Computed values

Al7Au12Ba2 (P-6); DFT (r2SCAN); volume: 19.4 Å3/atom
Th2PtP2 (P63/mmc); DFT (r2SCAN); volume: 22.2 Å3/atom